* NaTmGeO4 (Pnma): r²SCAN quadrupole coupling size (Ge) 29.3 MHz, highest NQR line (Ge) 4.53 MHz
* Ba₂MnInS₅ (Cmc2₁, no. 36): r2SCAN+rVV10 quadrupole coupling size (In) 115 MHz, highest NQR line (In) 18.2 MHz
* HfNb$_{2}$Si (Cmcm): r²SCAN quadrupole coupling size (Nb) 35.1 MHz, highest NQR line (Nb) 5.64 MHz, field gradient Vzz (Si) -1.01 ×10²¹ V/m², field gradient's asymmetry (Si) 0.50
* CuScSnS3 (Pnma): r²SCAN quadrupole coupling size (Sc) 5.94 MHz, highest NQR line (Sc) 1.24 MHz, field gradient Vzz (Sn) 0.90 ×10²¹ V/m², field gradient's asymmetry (Sn) 0.82
* SrInIO6 (P-31c): r²SCAN quadrupole coupling size (In) 148 MHz, highest NQR line (In) 24.6 MHz, field gradient Vzz (I) 1.81 ×10²¹ V/m², field gradient's asymmetry (I) 0.00, quadrupole coupling size (I) 30.1 MHz, highest NQR line (I) 9.03 MHz
* NiCo$_{3}$Te$_{8}$ (R$\bar{3}$m): r2SCAN+rVV10 quadrupole coupling size (Co) 16.9 MHz, highest NQR line (Co) 3.62 MHz
* Ca2PdCu3Ge4 (P-4m2): r²SCAN quadrupole coupling size (Pd) 32.1 MHz, highest NQR line (Pd) 9.62 MHz
* HfCoSi$_{3}$ (Cmmm): r²SCAN quadrupole coupling size (Co) 14.8 MHz, highest NQR line (Co) 3.11 MHz
* Ga$_{2}$Al$_{2}$Sb$_{2}$O$_{9}$ (Pbam): r²SCAN quadrupole coupling size (Al) 2.45 MHz, highest NQR line (Al) 0.680 MHz, field gradient Vzz (Sb) -37.2 ×10²¹ V/m², field gradient's asymmetry (Sb) 0.05, quadrupole coupling size (Sb) 489 MHz, highest NQR line (Sb) 147 MHz
* C$_{20}$H$_{17}$GeN (P$\bar{1}$): r2SCAN+rVV10 quadrupole coupling size (Ge) 37.5 MHz, highest NQR line (Ge) 6.25 MHz
* LuScO$_{2}$ (R$\bar{3}$m): r²SCAN quadrupole coupling size (Sc) 74.3 MHz, highest NQR line (Sc) 15.9 MHz, field gradient Vzz (O) -1.96 ×10²¹ V/m², field gradient's asymmetry (O) 0.00, quadrupole coupling size (O) 1.21 MHz, highest NQR line (O) 0.363 MHz
* NbMoTe$_{4}$ (Pm): r2SCAN+rVV10 quadrupole coupling size (Mo) 3.52 MHz, highest NQR line (Mo) 1.05 MHz